Computed values

formula & symmetry & method & result \\
\hline
Ga$_2$CS & P3m1, No. 156 & DFT-PBE & volume of the unit cell (Z = 1) 67.63 Å³; volume per atom 16.91 Å³ \\
LaSi$_2$NbO$_8$ & I-4m2, No. 119 & DFT (r2SCAN) & volume of the unit cell 284.9 Å³; number of formula units Z 2 \\
Cd2AsBr & P-6m2 & DFT (r2SCAN) & volume of the unit cell 101.8 Å³; number of atoms in the cell 4 \\
Ta7NbC2N2 & Pm & DFT (r2SCAN) & volume of the unit cell (12 atoms) 163.5 Å³ \\
Sr$_3$La$_4$O$_9$ & R32, No. 155 & MACE-MPA-0 (machine-learned potential) & volume of the unit cell (hexagonal axes, Z = 3) 907.0 Å³ \\
Ba$_2$Bi$_2$S$_5$ & C2/m, No. 12 & DFT (r2SCAN) & volume of the unit cell (Z = 2) 546.3 Å³ \\
Ga3As2PO12 & C2 & DFT (r2SCAN) & volume of the unit cell (36 atoms) 484.2 Å³ \\
CuB₃SeS₃ & Immm & DFT (r2SCAN) & volume of the unit cell (Z = 4) 472.0 Å³ \\
Cd$_3$Zn$_3$S$_5$Se & P3m1, No. 156 & MACE-MPA-0 (machine-learned potential) & volume of the unit cell (Z = 1) 285.4 Å³ \\
KAt & F-43m, No. 216 & DFT (r2SCAN) & volume of the unit cell 540.1 Å³; number of atoms in the cell 8; volume per atom 67.52 Å³ \\
NaMgCoF$_6$ & C2, No. 5 & PBE+U & volume of the unit cell 657.7 Å³; number of atoms in the cell 54; volume per atom 12.18 Å³ \\
Au$_2$Bi$_2$O$_2$SSe & P4mm, No. 99 & SevenNet-l3i5+D3(BJ) (machine-learned potential) & volume of the unit cell (Z = 1) 143.3 Å³ \\
orthorhombic BeSiN$_2$ & Pna2$_1$, No. 33 & PET-OMAD-S (machine-learned potential) & volume of the unit cell 133.6 Å³; number of formula units Z 4 \\
Fe$_4$Ni & R-3m, No. 166 & DFT (r2SCAN) & volume of the unit cell (hexagonal axes) 176.8 Å³; number of atoms in the cell 15 \\
Ir$_3$Be$_4$ & R-3, No. 148 & DFT (r2SCAN) & volume of the unit cell (hexagonal axes, Z = 6) 441.4 Å³; volume per atom 10.51 Å³ \\
Ac$_4$O$_4$Se$_3$ & Amm2, No. 38 & DFT (r2SCAN) & volume of the unit cell (Z = 2) 514.8 Å³ \\